First-principles data

crystal, space group, system, functional, result, measured
D022 Ga3Nb, -, -, PET-OMAD-S (machine-learned potential), lowest optical-branch frequency at the BZ center (negative for an imaginary mode) 94.03 1/cm; direction-averaged CLTE at 300 K 16.04 ×10⁻⁶ K⁻¹; linear thermal expansion coefficient perpendicular to the c axis at 300 K 15.05 ×10⁻⁶ K⁻¹; linear expansion coefficient α∥c at 300 K 18.03 ×10⁻⁶ K⁻¹; mode-averaged Grüneisen parameter at T = 300 K 2.311; constant-pressure heat capacity at 300 K 98.04 J/(mol K), -
Na3VO4·3H2O, R3, -, "PBEsol, harmonic, at constant volume", "constant-volume heat capacity at 298 K (PBEsol, harmonic approximation) 250 J/(mol K)", -
trigonal yttrium oxide fluoride (YOF), -, -, PBEsol, lowest optical-branch frequency at the BZ center (negative for an imaginary mode) 135.7 1/cm; direction-averaged CLTE at 300 K 11.61 ×10⁻⁶ K⁻¹; mode-averaged Grüneisen parameter at T = 300 K 1.882; constant-pressure heat capacity at 300 K 63.18 J/(mol K); absolute entropy at 298.15 K 62.52 J/(mol K), -
AlCu2Li, Fm-3m, -, LDA, lowest optical-branch frequency at the BZ center (negative for an imaginary mode) 136.9 1/cm; direction-averaged CLTE at 300 K 16.85 ×10⁻⁶ K⁻¹; mode-averaged Grüneisen parameter at T = 300 K 1.763; constant-pressure heat capacity at 300 K 90.12 J/(mol K); absolute entropy at 298.15 K 109.84 J/(mol K), -
CuRu2, P-3m1, -, PBEsol, absolute entropy at 298.15 K 96.00 J/(mol K), -
RhSb2Tc, Pmn21, element: Sb, "r2SCAN+rVV10, harmonic", "first phonon band gap edge ratio from r2SCAN (upper/lower, 1 when there is no gap) 1; phonon zero-point energy computed with the r2SCAN functional 30.2 meV per atom; harmonic vibrational entropy at 298 K from r2SCAN 133.6 J/(mol K); average vibrational frequency of Sb (r2SCAN) 160 1/cm; Sb-sublattice mean force constant at the r2SCAN level 204 N/m; one-dimensional root-mean-square displacement of antimony at 0 K from r2SCAN 0.0317 Å", -
zirconium monocarbide (ZrC), Fm-3m, -, "a learned potential, quasi-harmonic to first order, at constant pressure, on a structure that the potential relaxed and DFT didn't", Cp at 300 K (MLIP) 37.4 J/(mol K), heat capacity 38 J/(mol K)
AgBiSnSe3, P3m1, element: Ag, "PET-MAD, harmonic (on a structure that the potential relaxed and DFT didn't)", "ω_upper/ω_lower of the lowest phonon gap (MLIP, 1 if none) 1; zero-point energy from a machine-learned potential 16.1 meV per atom; vibrational entropy at 298 K by a learned potential 297.6 J/(mol K); lattice specific heat Cv at 298 K (harmonic phonons, ML potential) 147.0 J/(mol K); average vibrational frequency of Ag from a machine-learning potential 57 1/cm; one-dimensional root-mean-square displacement of silver at 298 K (MLIP) 0.167 Å", -
ordered Cd0.5Hg0.5Te, P3m1, -, PBEsol, lowest optical-branch frequency at the BZ center (negative for an imaginary mode) 21.48 1/cm; linear thermal expansion coefficient perpendicular to the c axis at 300 K 4.401 ×10⁻⁶ K⁻¹; linear expansion coefficient α∥c at 300 K 5.711 ×10⁻⁶ K⁻¹; mode-averaged Grüneisen parameter at T = 300 K 0.509; constant-pressure heat capacity at 300 K 48.96 J/(mol K); absolute entropy at 298.15 K 101.34 J/(mol K), -
CuAs2Cl, R3m, -, "a learned potential, harmonic, on a structure that the potential relaxed and DFT didn't", "ω_upper/ω_lower of the lowest phonon gap (MLIP, 1 if none) 1.08; zero-point energy from a machine-learned potential 30.4 meV per atom; vibrational entropy at 298 K by a learned potential 143.2 J/(mol K)", -
BGaP2, P3m1, -, PET-OMAD-S (machine-learned potential), lowest optical-branch frequency at the BZ center (negative for an imaginary mode) 110.0 1/cm; direction-averaged CLTE at 300 K 2.175 ×10⁻⁶ K⁻¹; linear thermal expansion coefficient perpendicular to the c axis at 300 K -1.038 ×10⁻⁶ K⁻¹; linear expansion coefficient α∥c at 300 K 8.601 ×10⁻⁶ K⁻¹; mode-averaged Grüneisen parameter at T = 300 K 0.334; constant-pressure heat capacity at 300 K 77.40 J/(mol K), -
GaMg3Sr, P4/nmm, -, "PBEsol, harmonic", "ω_upper/ω_lower for the first phonon band gap (PBEsol, 1 if none) 1; ZPE (PBEsol) 28.1 meV per atom; phonon entropy at 298 K calculated with the PBEsol functional 180.5 J/(mol K); constant-volume heat capacity at 298 K (PBEsol, harmonic approximation) 118.5 J/(mol K)", -
CoF4Ni, Cmmm, -, "harmonic phonons (r2SCAN+U, with PBEsol+U's Born charges)", high-to-low edge ratio of the lowest vibrational band gap in r2SCAN with a Hubbard U correction (1 if no gap exists) 1; r2SCAN+U ZPE 52.1 meV per atom; phonon entropy at 298 K calculated with r²SCAN+U 135.6 J/(mol K); phonon heat capacity at 298 K in the harmonic approximation (r2SCAN+U) 126.6 J/(mol K), -
half-Heusler RuSbTa, -, -, PBEsol, direction-averaged CLTE at 300 K 5.652 ×10⁻⁶ K⁻¹; mode-averaged Grüneisen parameter at T = 300 K 1.621; constant-pressure heat capacity at 300 K 70.98 J/(mol K); absolute entropy at 298.15 K 96.48 J/(mol K), -
InGaN2, R-3m, -, PBEsol, absolute entropy at 298.15 K 89.76 J/(mol K), -
TbAl2Ge2, P-3m1, -, "PBEsol, harmonic, at constant volume", "constant-volume heat capacity at 298 K (PBEsol, harmonic approximation) 115.5 J/(mol K)", -